[r2SCAN] EuSbO4 (No. 14): 1D u_rms(Eu) at 298 K = 0.067 angstrom, 1D u_rms(Sb) at 298 K = 0.054 angstrom, 1D u_rms(O) at 298 K = 0.080 angstrom
[r2SCAN+U] O'3-NaNiO2: 1D u_rms(Na) at 298 K = 0.086 angstrom, 1D u_rms(Ni) at 298 K = 0.058 angstrom, 1D u_rms(O) at 298 K = 0.071 angstrom
[r2SCAN+U] ErFeO3 (Pnma): 1D u_rms(Er) at 298 K = 0.067 angstrom, 1D u_rms(Fe) at 298 K = 0.062 angstrom, 1D u_rms(O) at 298 K = 0.075 angstrom
[r2SCAN] GdZnSn2 (No. 129): 1D u_rms(Gd) at 298 K = 0.092 angstrom, 1D u_rms(Zn) at 298 K = 0.174 angstrom, 1D u_rms(Sn) at 298 K = 0.144 angstrom
[r2SCAN+rVV10] ordered Sr0.625Ca0.375Te (No. 166): 1D u_rms(Sr) at 298 K = 0.107 angstrom, 1D u_rms(Ca) at 298 K = 0.113 angstrom, 1D u_rms(Te) at 298 K = 0.103 angstrom
[r2SCAN] TaRhGe (No. 62): 1D u_rms(Ta) at 298 K = 0.065 angstrom, 1D u_rms(Rh) at 298 K = 0.061 angstrom, 1D u_rms(Ge) at 298 K = 0.063 angstrom
[r2SCAN] Sr3CoN3 (No. 176): 1D u_rms(Sr) at 298 K = 0.088 angstrom, 1D u_rms(Co) at 298 K = 0.080 angstrom, 1D u_rms(N) at 298 K = 0.093 angstrom
[r2SCAN] ScCuSi (P-62m): 1D u_rms(Sc) at 298 K = 0.072 angstrom, 1D u_rms(Cu) at 298 K = 0.082 angstrom, 1D u_rms(Si) at 298 K = 0.071 angstrom
[r2SCAN] Li2Ba2US5 (No. 12): 1D u_rms(Li) at 298 K = 0.130 angstrom, 1D u_rms(Ba) at 298 K = 0.108 angstrom, 1D u_rms(U) at 298 K = 0.084 angstrom, 1D u_rms(S) at 298 K = 0.102 angstrom
[r2SCAN+U] Ba3Fe3TaSi2O14 (No. 150): 1D u_rms(Ba) at 298 K = 0.089 angstrom, 1D u_rms(Fe) at 298 K = 0.079 angstrom, 1D u_rms(Ta) at 298 K = 0.077 angstrom, 1D u_rms(Si) at 298 K = 0.076 angstrom, 1D u_rms(O) at 298 K = 0.106 angstrom
[r2SCAN] BiAlCrO6 (No. 102): 1D u_rms(Bi) at 298 K = 0.057 angstrom, 1D u_rms(Al) at 298 K = 0.062 angstrom, 1D u_rms(Cr) at 298 K = 0.056 angstrom, 1D u_rms(O) at 298 K = 0.072 angstrom
[r2SCAN+U] Na2FeF5 (No. 15): 1D u_rms(Na) at 298 K = 0.132 angstrom, 1D u_rms(Fe) at 298 K = 0.099 angstrom, 1D u_rms(F) at 298 K = 0.139 angstrom
[r2SCAN] TbBi2O4Br (No. 123): 1D u_rms(Tb) at 298 K = 0.076 angstrom, 1D u_rms(Bi) at 298 K = 0.075 angstrom, 1D u_rms(O) at 298 K = 0.084 angstrom, 1D u_rms(Br) at 298 K = 0.122 angstrom
[r2SCAN+rVV10] hexagonal Cd(OH)2: 1D u_rms(Cd) at 298 K = 0.103 angstrom, 1D u_rms(O) at 298 K = 0.107 angstrom, 1D u_rms(H) at 298 K = 0.198 angstrom
[r2SCAN] AgPtRhO4 (No. 74): 1D u_rms(Ag) at 298 K = 0.105 angstrom, 1D u_rms(Pt) at 298 K = 0.062 angstrom, 1D u_rms(Rh) at 298 K = 0.063 angstrom, 1D u_rms(O) at 298 K = 0.077 angstrom
[r2SCAN+U] calcite-type NiCO3: 1D u_rms(Ni) at 298 K = 0.065 angstrom, 1D u_rms(C) at 298 K = 0.065 angstrom, 1D u_rms(O) at 298 K = 0.075 angstrom
[r2SCAN] BiTiRuO6 (No. 149): 1D u_rms(Bi) at 298 K = 0.089 angstrom, 1D u_rms(Ti) at 298 K = 0.080 angstrom, 1D u_rms(Ru) at 298 K = 0.065 angstrom, 1D u_rms(O) at 298 K = 0.086 angstrom
[r2SCAN] KEr(SO4)2 (No. 14): 1D u_rms(K) at 298 K = 0.152 angstrom, 1D u_rms(Er) at 298 K = 0.079 angstrom, 1D u_rms(S) at 298 K = 0.079 angstrom, 1D u_rms(O) at 298 K = 0.111 angstrom
[r2SCAN] NaBa2IO6 (Fm-3m): 1D u_rms(Na) at 298 K = 0.088 angstrom, 1D u_rms(Ba) at 298 K = 0.084 angstrom, 1D u_rms(I) at 298 K = 0.060 angstrom, 1D u_rms(O) at 298 K = 0.105 angstrom
[r2SCAN] CaFe2Si2 (No. 139): 1D u_rms(Ca) at 298 K = 0.079 angstrom, 1D u_rms(Fe) at 298 K = 0.073 angstrom, 1D u_rms(Si) at 298 K = 0.075 angstrom
[r2SCAN] Li2O2 (No. 189): 1D u_rms(Li) at 298 K = 0.107 angstrom, 1D u_rms(O) at 298 K = 0.091 angstrom
[r2SCAN] LaGa2 (No. 191): 1D u_rms(La) at 298 K = 0.082 angstrom, 1D u_rms(Ga) at 298 K = 0.105 angstrom
[r2SCAN] 211 MAX phase Cr2AlC: 1D u_rms(Cr) at 298 K = 0.054 angstrom, 1D u_rms(Al) at 298 K = 0.070 angstrom, 1D u_rms(C) at 298 K = 0.062 angstrom
[r2SCAN] HoPtSn (P-62m): 1D u_rms(Ho) at 298 K = 0.079 angstrom, 1D u_rms(Pt) at 298 K = 0.080 angstrom, 1D u_rms(Sn) at 298 K = 0.072 angstrom
[r2SCAN] InTa7O19 (No. 188): 1D u_rms(In) at 298 K = 0.092 angstrom, 1D u_rms(Ta) at 298 K = 0.063 angstrom, 1D u_rms(O) at 298 K = 0.087 angstrom
[r2SCAN] Hf2TiO6 (No. 136): 1D u_rms(Hf) at 298 K = 0.064 angstrom, 1D u_rms(Ti) at 298 K = 0.071 angstrom, 1D u_rms(O) at 298 K = 0.074 angstrom
[r2SCAN] Ca7CuPt2O12 (No. 5): 1D u_rms(Ca) at 298 K = 0.082 angstrom, 1D u_rms(Cu) at 298 K = 0.082 angstrom, 1D u_rms(Pt) at 298 K = 0.057 angstrom, 1D u_rms(O) at 298 K = 0.089 angstrom
[r2SCAN] CuMn3Sn2S8 (No. 160): 1D u_rms(Cu) at 298 K = 0.113 angstrom, 1D u_rms(Mn) at 298 K = 0.109 angstrom, 1D u_rms(Sn) at 298 K = 0.096 angstrom, 1D u_rms(S) at 298 K = 0.100 angstrom
[r2SCAN] K2Na4Be2O5 (No. 136): 1D u_rms(K) at 298 K = 0.124 angstrom, 1D u_rms(Na) at 298 K = 0.110 angstrom, 1D u_rms(Be) at 298 K = 0.089 angstrom, 1D u_rms(O) at 298 K = 0.103 angstrom
[r2SCAN] Bi2CuO4 (No. 130): 1D u_rms(Bi) at 298 K = 0.089 angstrom, 1D u_rms(Cu) at 298 K = 0.085 angstrom, 1D u_rms(O) at 298 K = 0.098 angstrom
[r2SCAN] MgAgAs-type LuNiSb: 1D u_rms(Lu) at 298 K = 0.069 angstrom, 1D u_rms(Ni) at 298 K = 0.077 angstrom, 1D u_rms(Sb) at 298 K = 0.067 angstrom
[r2SCAN] Ba6ZrO8 (No. 225): 1D u_rms(Ba) at 298 K = 0.106 angstrom, 1D u_rms(Zr) at 298 K = 0.068 angstrom, 1D u_rms(O) at 298 K = 0.098 angstrom